Computed values

With PBEsol+DMFT, we obtain for the (100) orthorhombic CuCa₂O₃ surface (space group Immm, orthorhombic) (film thickness 6.5 Å) a Sommerfeld coefficient of 3.972 mJ/(mol K²). Calculations on orthorhombic IrCuCa₂N₂ (space group Pmmm, orthorhombic) with r²SCAN yield an energy above the convex hull of 7 meV/atom, a cohesive energy of 4.83 eV atom⁻¹, a DOS(EF) of 0.22 per eV per atom, an unenhanced Sommerfeld coefficient γ of 3.12 mJ/(mol K²), a crystal density of 6.32 g cm⁻³ and a DFT+SOC formation energy of -0.694 eV atom⁻¹. Calculations on cubic BeMg₃Se₄ (space group P-43m, cubic) with r²SCAN yield an average linear CTE at room temperature of 6.778 ×10⁻⁶ K⁻¹, a macroscopic Grüneisen parameter at room temperature of 0.736, a Cp(300 K) of 179.68 J/(mol K) and an entropy at 298.15 K of 236.00 J/(mol K). Calculations on tetragonal CsBaO₄ (space group I4₁/amd, tetragonal) with r²SCAN yield an energy above the convex hull of 62 meV/atom, a cohesive energy of 3.81 eV atom⁻¹, a DOS(EF) of 0.47 per eV per atom, an unenhanced Sommerfeld coefficient γ of 6.60 mJ/(mol K²) and a crystal density of 4.57 g cm⁻³. With r²SCAN, we obtain for monoclinic Rb₂CuV₂O₁₂P₂ (space group P2₁/c, monoclinic) a 50 K vibrational entropy of 51 J/(mol K), a 100 K vibrational entropy of 137 J/(mol K), a 200 K vibrational entropy of 287 J/(mol K), a 298 K vibrational entropy of 407 J/(mol K), a 600 K vibrational entropy of 671 J/(mol K) and a 1000 K vibrational entropy of 895 J/(mol K). With r²SCAN, we obtain for monoclinic Cu₂Fe₂Ca₃As₄ (space group P2/c, monoclinic) an energy above the convex hull of 8 meV/atom, a cohesive energy of 3.94 eV atom⁻¹, a DOS(EF) of 0.22 per eV per atom, an unenhanced Sommerfeld coefficient γ of 5.7 mJ/(mol K²) and a crystal density of 5.02 g cm⁻³. With r²SCAN, we obtain for orthorhombic MnCu₃Se₂S₂ (space group Cmm2, orthorhombic) a heat capacity at constant volume (50 K) of 57.6 J/(mol K), a heat capacity at constant volume (100 K) of 118.4 J/(mol K), a heat capacity at constant volume (200 K) of 168.8 J/(mol K), a heat capacity at constant volume (298 K) of 184.0 J/(mol K), a heat capacity at constant volume (600 K) of 195.2 J/(mol K) and a heat capacity at constant volume (1000 K) of 198.4 J/(mol K). With GGA-PBEsol, we obtain for cubic BiIrTi (space group F-43m, cubic) a wavenumber of the lowest-lying optical phonon at the Brillouin zone centre (negative if imaginary) of 165.3 1/cm, an average linear CTE at room temperature of 7.538 ×10⁻⁶ K⁻¹, a macroscopic Grüneisen parameter at room temperature of 1.774, a Cp(300 K) of 71.79 J/(mol K), an entropy at 298.15 K of 106.86 J/(mol K) and a birefringence Δn (ne − no) of 0.000. With r²SCAN, we obtain for tetragonal GaLaSrO₄ (space group I4mm, tetragonal) a heat capacity at constant volume (50 K) of 27.3 J/(mol K), a heat capacity at constant volume (100 K) of 71.4 J/(mol K), a heat capacity at constant volume (200 K) of 122.5 J/(mol K), a heat capacity at constant volume (298 K) of 144.9 J/(mol K), a heat capacity at constant volume (600 K) of 165.9 J/(mol K) and a heat capacity at constant volume (1000 K) of 171.5 J/(mol K). Calculations on monoclinic Pt₂Sb (space group C2/m, monoclinic) with r²SCAN yield an energy above the convex hull of 64 meV/atom, a cohesive energy of 4.91 eV atom⁻¹, a DOS(EF) of 0.50 per eV per atom, an unenhanced Sommerfeld coefficient γ of 3.51 mJ/(mol K²), a crystal density of 15.38 g cm⁻³ and a DFT+SOC formation energy of -0.230 eV atom⁻¹. Calculations on rhombohedral La₅SbTe₄ (space group R-3m, rhombohedral) (element: Te) with r²SCAN+rVV10, harmonic yield a r2SCAN first phonon gap ω_top/ω_bottom (no gap = 1) of 1, a zero-point energy (r2SCAN) of 19.0 meV/atom, a r²SCAN-calculated S_vib at 298 K of 449 J/(mol K), a tellurium phonon band centre ωav (r2SCAN) of 108 1/cm, a mean force constant of Te (r2SCAN) of 97 N/m and a square root of the one-axis MSD of tellurium atoms at 0 K calculated with the r²SCAN functional of 0.0385 Å. Calculations on triclinic AgPdO₅P (space group P-1, triclinic) with r²SCAN yield a heat capacity at constant volume (50 K) of 30.4 J/(mol K), a heat capacity at constant volume (100 K) of 66.4 J/(mol K), a heat capacity at constant volume (200 K) of 114.4 J/(mol K), a heat capacity at constant volume (298 K) of 142.4 J/(mol K), a heat capacity at constant volume (600 K) of 179.2 J/(mol K) and a heat capacity at constant volume (1000 K) of 191.2 J/(mol K).